* cubic Mg3N2 (Ia-3), point defect C_N, at (0, 0, 0) on Wyckoff site 8a, growth optimized to form this defect: r2SCAN with HSE06 band edges formation energy (charge +3, Fermi level at VBM) 0.87 eV, formation energy (charge +2, Fermi level at VBM) 0.62 eV, formation energy (charge +1, Fermi level at VBM) 0.88 eV, formation energy (charge 0, Fermi level at VBM) 1.88 eV, formation energy (charge -1, Fermi level at VBM) 3.66 eV
* orthorhombic O5PdSr2Zn (Cmc21), point defect Sr_Zn, Δμ from equilibrium with the host's decomposition products: r2SCAN with HSE06 band edges formation energy (charge 0, Fermi level at VBM) 1.93 eV
* orthorhombic BiMg2O6P (Pnma), point defect Al_Mg, 4c site at fractional coordinates (0.4, 0.25, 0.19), growth optimized for forming this defect: r2SCAN with HSE06 band edges (remark: further charges may be stable) formation energy (charge +1, Fermi level at VBM) -1.88 eV, formation energy (charge 0, Fermi level at VBM) 2.02 eV, formation energy (charge -1, Fermi level at VBM) 7.32 eV
* triclinic In2O5P (P-1), point defect V_P, growth conditions most conducive to defect formation: r2SCAN with HSE06 band edges formation energy (charge +2, Fermi level at VBM) 5.84 eV, formation energy (charge +1, Fermi level at VBM) 6.10 eV, formation energy (charge 0, Fermi level at VBM) 7.23 eV, formation energy (charge -2, Fermi level at VBM) 12.07 eV, formation energy (charge -3, Fermi level at VBM) 13.80 eV
* tetragonal O6Pb2TiZr (P4mm), point defect Bi_Pb, growth conditions most conducive to defect formation: r2SCAN with HSE06 band edges (remark: further charges may be stable) formation energy (charge +1, Fermi level at VBM) -1.73 eV
* monoclinic Cu2Te3Zr (C2/m), point defect I_Te, 4i, frac. coords. 0.42 0 0.64, growth conditions minimizing the defect's E_form: r2SCAN+rVV10 with HSE06 band edges formation energy (charge +1, Fermi level at VBM) 0.82 eV, formation energy (charge 0, Fermi level at VBM) 1.05 eV
* BaBiSbO6 (P-31c), K on Ba's site, in equilibrium with the phases into which the crystal would decompose: r2SCAN with HSE06 band edges (remark: further charges may be stable) formation energy (charge 0, Fermi level at VBM) 2.35 eV, formation energy (charge -1, Fermi level at VBM) 3.42 eV
* Mg3HgO4 (Cmmm), F on O's site, site 4h at 0.22 0 0.5, in equilibrium with the phases into which the crystal would decompose: r2SCAN with HSE06 band edges formation energy (charge +1, Fermi level at VBM) -0.67 eV, formation energy (charge 0, Fermi level at VBM) 1.47 eV, formation energy (charge -1, Fermi level at VBM) 4.20 eV
* double perovskite Ca2INaO6, point defect F_O, 4e (0.26, 0.73, 0.43), μ_i from equilibrium with the host's decomposition phases: r2SCAN with HSE06 band edges formation energy (charge +1, Fermi level at VBM) -0.96 eV, formation energy (charge 0, Fermi level at VBM) 2.03 eV, formation energy (charge -1, Fermi level at VBM) 5.39 eV
* hexagonal CuSe7SiTb3 (P63), point defect V_Cu, growth conditions most conducive to defect formation: r2SCAN with HSE06 band edges (remark: further charges may be stable) formation energy (charge +1, Fermi level at VBM) 1.07 eV, formation energy (charge 0, Fermi level at VBM) 0.92 eV, formation energy (charge -1, Fermi level at VBM) 1.17 eV
* beta-OPb (Pbcm), point defect Tl_Pb, growth conditions most conducive to defect formation: r2SCAN+rVV10 with HSE06 band edges formation energy (charge +1, Fermi level at VBM) -0.05 eV, formation energy (charge 0, Fermi level at VBM) 0.80 eV, formation energy (charge -1, Fermi level at VBM) 1.74 eV
* triclinic AlGa3O6 (P-1), point defect Mg_Al, growth conditions most conducive to defect formation: r2SCAN with HSE06 band edges (remark: further charges may be stable) formation energy (charge 0, Fermi level at VBM) 1.99 eV, formation energy (charge -1, Fermi level at VBM) 3.27 eV